DFT results

Task: estimate the r2SCAN meta-GGA result for orthorhombic Co4Cr2P3 (Pnma).
Answer: maximum local moment m_max 2.73 μB and ferromagnetic stabilization energy relative to the lowest competing magnetic order -30 meV per magnetic atom

Task: estimate the r2SCAN meta-GGA result for tetragonal Ag2Sc4O (I4/mmm) (remark: the magnetic order is undecided).
Answer: maximum local moment m_max 0.15 μB, magnetization 0.14 T and abs((N_↑ − N_↓)/(N_↑ + N_↓)) at E_F 58 %

Task: estimate the HSE06 hybrid DFT result for cubic MoTi7Ni16O32 (P-43m) (remark: the magnetic order is undecided).
Answer: maximum local moment m_max 1.71 μB, magnetization 0.60 T and ferromagnetic stabilization energy relative to the lowest competing magnetic order -23 meV per magnetic atom

Task: estimate the r²SCAN+U+rVV10 result for monoclinic Nb2FeO7 (C2/c) (remark: the magnetic order is undecided).
Answer: maximum local moment m_max 3.30 μB, magnetization 0.41 T and ferromagnetic stabilization energy relative to the lowest competing magnetic order 0.0 meV per magnetic atom

Task: estimate the r2SCAN meta-GGA result for triclinic Ni3Cu2Li5O10 (P-1).
Answer: maximum local moment m_max 0.99 μB and ferromagnetic stabilization energy relative to the lowest competing magnetic order -6 meV per magnetic atom

Task: estimate the r²SCAN+U result for MnFe2O4 (R-3).
Answer: maximum local moment m_max 4.01 μB, magnetization 0.00 T and ferromagnetic stabilization energy relative to the lowest competing magnetic order -274 meV per magnetic atom
As measured, MnFe2O4 (spinel, Fd-3m) has an ordered moment of 4.6 μB (for Mn, 4.2 K, tetrahedral A site, neutron diffraction) and a saturation magnetisation of 0.515 T (290 K).

Q: What does r²SCAN+U give for Sr3Fe2TeO9 (P-3m1)?
A: The maximum local moment m_max is 3.83 μB, the magnetization is 0.00 T and the ferromagnetic stabilization energy relative to the lowest competing magnetic order is -263 meV per magnetic atom.

Q: What does r2SCAN meta-GGA give for tetragonal Ga6Mn2P (P4/mmm)?
A: The maximum local moment m_max is 1.65 μB, the magnetization is 0.00 T, the abs((N_↑ − N_↓)/(N_↑ + N_↓)) at E_F is 0.00 % and the ferromagnetic stabilization energy relative to the lowest competing magnetic order is -79 meV per magnetic atom.

Task: estimate the r2SCAN meta-GGA result for orthorhombic Co5Ti (Cmmm).
Answer: maximum local moment m_max 1.80 μB, magnetization 1.17 T, abs((N_↑ − N_↓)/(N_↑ + N_↓)) at E_F 49 % and ferromagnetic stabilization energy relative to the lowest competing magnetic order 135 meV per magnetic atom

Task: estimate the r2SCAN meta-GGA result for MnRhGa2 (P4/mmm).
Answer: maximum local moment m_max 3.21 μB, magnetization 0.59 T, abs((N_↑ − N_↓)/(N_↑ + N_↓)) at E_F 29 % and ferromagnetic stabilization energy relative to the lowest competing magnetic order 13 meV per magnetic atom

Q: What does r²SCAN+U give for monoclinic Cu2YO4 (C2/c)?
A: The maximum local moment m_max is 0.64 μB, the magnetization is 0.00 T and the ferromagnetic stabilization energy relative to the lowest competing magnetic order is -2 meV per magnetic atom.

Q: What does r2SCAN meta-GGA give for orthorhombic FeTiSi (Pnma)?
A: The maximum local moment m_max is 2.21 μB, the magnetization is 0.58 T, the abs((N_↑ − N_↓)/(N_↑ + N_↓)) at E_F is 48 % and the ferromagnetic stabilization energy relative to the lowest competing magnetic order is 23 meV per magnetic atom.